Calculated properties

Crystal, Space group, System, Functional, Result
AcAs, Fm-3m, -, HSE06 hybrid DFT, calculated minimum direct band gap 0.70 eV
AlZr3C2 MAX phase, -, "neutral vacancy on the C sublattice, carbon-rich environment", r2SCAN meta-GGA, unrelaxed E_form 3.21 eV; change in net magnetic moment 0.0 μ_B
HgAg2SiO4, Fmm2, -, r2SCAN meta-GGA, density 7.34 g/cm³; energy above the lowest-energy combination of other phases 81 meV per atom; E_coh per atom 4.00 eV atom⁻¹
Ba2FeO4, I4/mmm, -, r2SCAN+U, NN Fe–O separation 1.91 Å; NN Ba–O separation 2.74 Å
PaMnSr2O6, I4/mmm, -, HSE06 hybrid DFT, calculated bandgap energy 2.93 eV
Ca2MgZn3, P63/mmc, -, r2SCAN meta-GGA, Drude plasma frequency 4.77 eV; RMS Fermi velocity 5.97 ×10⁵ m/s; resistivity–mean free path product (ρλ) 13.9 ×10⁻¹⁶ Ω m²; minimum plasma frequency 4.39 eV; Drude plasma energy (maximum over directions) 4.95 eV; ρλ along the most favorable axis 13.5 ×10⁻¹⁶ Ω m²
InAg2BS4, I-4, vacancy on the S sublattice, DD-RSH-CAM, (+2/0) transition level above the valence band 0.80 eV; (+2/0) transition level below the conduction band 1.72 eV
ZnSnF6(01-12)/K2Pt(110) heterojunction, -, -, r2SCAN+rVV10 with HSE06 band edges, valence band offset ΔEv (positive if lower in K2Pt) -6.18 eV; conduction band offset ΔEc (positive if lower in K2Pt) -1.68 eV
Bi2SnSb, R-3m, -, r2SCAN+rVV10, second-order elastic constant C11 87.8 GPa; second-order elastic constant C12 31.7 GPa; second-order elastic constant C13 48.9 GPa; second-order elastic constant C33 70.9 GPa; second-order elastic constant C44 44.7 GPa; second-order elastic constant C14 23.6 GPa
AgGa5Te8, P-42m, -, r2SCAN+rVV10, bulk modulus B 35.3 GPa
AlSc2N3, P-3m1, +2.4% equibiaxial strain in (0001), r2SCAN meta-GGA, lowest optical phonon frequency at Γ (imaginary shown as negative) 177.8 cm⁻¹; average lattice thermal conductivity at 300 K 12.51 W/mK; c-axis κ_lat at 300 K 14.02 W/mK; lattice thermal conductivity (κxx + κyy + κzz)/3 at 300 K with one isotope per element 12.51 W/mK
V3Si2O9H4, P31m, -, r2SCAN+U+rVV10, volume per atom 10.1 Å3/atom